double perovskite Cs2AgAsCl6 (Fm-3m); a calculation of effective masses (r²SCAN on HSE06+D3's structure, without spin-orbit coupling); average hole effective mass (r2SCAN): 0.43 m_e; electron DOS mass: 0.87 m_e; lightest principal electron mass: 0.35 m_e; maximum directional electron effective mass: 0.35 m_e; energy of the next band above the CBM at the same k-point, relative to the CBM: 2.35 eV; hole DOS mass: 1.17 m_e
1T-NbSe2 (P-3m1), ultrathin sheet, thickness of 2 layers; PBE+D3(BJ); cleaving energy: 0.65 J/m²
monoclinic Cs4PdHgSb2 (C2/m); DFT-HSE06; theoretical band-gap energy: 1.48 eV
NaCl-type AgCl; PET-OMAD-S (machine-learned potential); ν (Hill average): 0.429; polycrystalline longitudinal elastic wave velocity vl: 3.296 km s⁻¹; isotropic aggregate VS: 1.163 km s⁻¹; elastic Debye temperature θD: 144.6 K; vs measured: Poisson's ratio = 0.413 (rock salt, 300 K, Hill average of single-crystal constants, ultrasonic pulse), longitudinal speed of sound = 3.132 km/s (rock salt, 293 K, Hill average of single-crystal constants, ultrasonic pulse), transverse speed of sound = 1.194 km/s (rock salt, 295 K, Hill average of single-crystal elastic constants, ultrasonic pulse), Debye temperature = 183 K
tetragonal ordered PtCd0.5Zn0.5 (I4/mmm); DFT-r2SCAN; formation enthalpy: -0.46 eV/atom
triclinic NiSe6Br2 (P-1); r²SCAN+rVV10; average volume per atom: 26.0 Å3/atom
HfO2: polar orthorhombic HfO2 with 2 H added, in charge state +2, structure 54b5c4; DFT-r2SCAN; E_rel (start = 0): -0.43 eV
Tl3CoCl5 (P2221); r²SCAN+U+rVV10; magnetic moment: 0.00 μ_B/atom
rhombohedral AlBNAs (R3m); DFT (LDA); wavenumber of the lowest-lying optical phonon at the Brillouin zone centre (negative if imaginary): 153.5 1/cm
rhombohedral ordered Ga0.5Al0.5N (R3m), at 4.5 GPa; PBEsol+SOC; reciprocal of the direction-averaged inverse hole effective mass: 0.517 m_e
orthorhombic Ba2YGaTe5 (Cmc2_1); DFT-PBE; density ρ: 5.41 g/cm^3; energy above the lowest-energy combination of other phases: 6 meV atom⁻¹; cohesive energy: 3.84 eV/atom
Ni2SiO4 (Fd-3m), double counting: following, kelvin: 600; PBEsol+DMFT at 600 K, paramagnetic; theoretical energy gap of the paramagnetic state from dynamical mean-field theory: 5.9 eV; largest long-time local moment (z component, paramagnetic DMFT): 1.9 Bohr magnetons; largest unscreened (instantaneous) local moment along one axis within DMFT: 1.91 Bohr magnetons